{"formula": "Mn2Cl3F", "sg": "C2/m", "xc": "r2SCAN+U+rVV10 shifted to the HSE06 gap", "direct absorption onset at α = 1 μm⁻¹ [eV]": 5.45, "computed excess of the optical onset over the energy gap [eV]": 0.51, "direct absorption onset at α = 10 μm⁻¹ [eV]": 6.48, "direct absorption coefficient at 589 nm [per μm]": 0.00, "photovoltaic efficiency limit of a 0.5 μm film from direct optical transitions [%]": 0.0}
{"formula": "C6H10N8S2", "sg": "C2/c", "xc": "r2SCAN+rVV10 shifted to the HSE06 gap", "direct absorption onset at α = 1 μm⁻¹ [eV]": 5.12, "computed excess of the optical onset over the energy gap [eV]": 0.13, "direct absorption onset at α = 10 μm⁻¹ [eV]": 5.47, "direct absorption coefficient at 589 nm [per μm]": 0.00, "photovoltaic efficiency limit of a 0.5 μm film from direct optical transitions [%]": 0.0}